Computed values

r2SCAN and r2SCAN+rVV10 predicts that rhombohedral strontium nitride iodide in R$\bar{3}$m, #166 has a highest polar longitudinal frequency of 422 cm-1.
r2SCAN predicts that monoclinic Ca$_{2}$MgMnSe$_{4}$ (calcium magnesium manganese selenide) in P2/m, #10 has an elastic constant (C44) of 35.1 GPa, an elastic constant (C55) of 36.7 GPa, an elastic constant (C66) of 36.9 GPa, an elastic constant (C15) of -1.2 GPa, an elastic constant (C25) of 0.2 GPa and an elastic constant (C35) of 1.2 GPa.